{"compound": "triclinic VCsS₃", "space_group": "P1̄, triclinic", "method": "PBEsol+DMFT", "Sommerfeld coefficient [mJ/(mol K²)]": 21.085}
{"compound": "monoclinic PtPdTe₄", "space_group": "P2/m, monoclinic", "method": "r2SCAN+rVV10", "energy above the hull (EAH) [meV per atom]": 1, "atomisation energy per atom [eV atom⁻¹]": 3.82, "DOS at the Fermi level [per eV per atom]": 0.46, "band value of the electronic specific heat coefficient [mJ/(mol K²)]": 6.48, "calculated density [g cm⁻³]": 9.10, "heat of formation with spin-orbit effects included [eV atom⁻¹]": -0.371}